First-principles data

Au₅Zn (C2/m); r2SCAN meta-GGA; unit-cell volume (Z = 8) 813.6 Å³
Cu2B3S2 (I4/m); GGA-PBE; unit-cell volume (Z = 4) 448.0 Å³
Hg₄STe₃ (Cm); optB88-vdW; unit-cell volume 521.5 Å³; number of formula units Z 2; volume per atom 32.60 Å³
CuZn (P2₁3); GGA-PBEsol; unit-cell volume 101.1 Å³; number of atoms in the cell 8
Zn5TeSe4 (I-4m2); r2SCAN meta-GGA; unit-cell volume (20 atoms) 476.8 Å³
Mn2CuSi4 (Cmcm); GGA-PBE; unit-cell volume (Z = 4) 335.2 Å³; volume per atom 11.97 Å³
GaAlAs₂ (P4̄m2); DFT-LDA; unit-cell volume 178.9 Å³; number of formula units Z 2
NaLuSi₂O₄(OH)₄ (I4̄); r²SCAN+rVV10; unit-cell volume 287.0 Å³; number of atoms in the cell 32; volume per atom 8.970 Å³
Ba₂AgPd₃Zn₄ (C222); GGA-PBEsol; unit-cell volume 413.6 Å³; number of atoms in the cell 20; volume per atom 20.68 Å³
cubic perovskite YAlO3 (Pm-3m); HSE06 hybrid DFT; unit-cell volume (5 atoms) 49.64 Å³
AlB₃Sb₂P₂ (Pmm2); PBE+D3(BJ); unit-cell volume 154.7 Å³; number of atoms in the cell 8
MoI2 (Cmce); GGA-PBEsol; unit-cell volume (Z = 24) 2552 Å³; volume per atom 35.44 Å³